First-principles data

With r²SCAN, we obtain for VRhAs in Pnma (at 300 K) a cubic forces at classical thermal displacements percent of harmonic of 18, a four phonon percent of heat carrying phonons scattering of 4 and a tunnelling percent of conductivity of 2.
With r2SCAN+rVV10, we obtain for P63/mmc Ti2GaN(0001) on Pnnm OsAs2(010) a shortest distance across of 2.53 Å and an interface dipole of 0.219 eV.
Calculations on RbPbRhF$_{6}$ in Imma with HSE yield a calculated least direct gap of 2.95 eV, a calculated band gap with spin-orbit coupling of 2.93 eV and a calculated least direct gap with spin-orbit coupling of 2.95 eV.
With r²SCAN, we obtain for Zr$_{2}$CdC in P6$_{3}$/mmc a bulk modulus of 112 GPa.
With r²SCAN, we obtain for Ta2Ge in I4/mmm (on the lattice of Ta2Sn) a density of states within about 0.2 eV of the Fermi level of 0.416 states/eV per atom, a mean Fermi velocity of 5.584 10⁵ m/s, a shear modulus (Hill average) of 67.60 GPa, a Young's modulus (Hill average) of 170.3 GPa, an elastic constant C11 of 204.8 GPa and an elastic constant C12 of 77.20 GPa.
With r²SCAN, we obtain for TiZnInGa in Pmmm an electrons per atom (filled shells, Ti 3d) of 3.2, a band centre from the Fermi level (filled shells, Ti 3d) of -1.77 eV, an electrons per atom (filled shells, Zn 3d) of 9.9, a band centre from the Fermi level (filled shells, Zn 3d) of -7.91 eV, an electrons per atom (filled shells, In 5s) of 1.1 and a band centre from the Fermi level (filled shells, In 5s) of -6.66 eV.
With r²SCAN, we obtain for a (001)-oriented surface of ScGa$_{2}$ in Imma a work function of 3.26 eV.
Calculations on HfTi$_{2}$Zn in P4/mmm with r²SCAN yield a field gradient Vzz (Hf) of 4.05 ×10²¹ V/m², a field gradient's asymmetry (Hf) of 0.00, a quadrupole coupling size (Hf) of 330 MHz, a highest NQR line (Hf) of 70.8 MHz, a field gradient Vzz (Ti) of 1.26 ×10²¹ V/m² and a field gradient's asymmetry (Ti) of 0.84.